First-principles data

[r2SCAN meta-GGA] orthorhombic Ca4Ir2PdPtN4 (space group Fmmm, #69): cell volume V = 806.1 Å³, number of formula units Z = 4